Calculated properties

LDA run on BCuHgS₄Zn [#82] (remark: without LO-TO splitting) finished: top zone-centre optical mode = 677 1/cm
PBEsol run on B2 HfRu (remark: without LO-TO splitting) finished: top zone-centre optical mode = 172 1/cm
r2SCAN run on calcium aluminum nitride (Ca₃Al₂N₄) [#52] (remark: without LO-TO splitting) finished: top zone-centre optical mode = 768 1/cm
r2SCAN run on Hf-Pd-In compound Hf₂Pd₂In [#127] (remark: has imaginary modes; without LO-TO splitting) finished: top zone-centre optical mode = 209 1/cm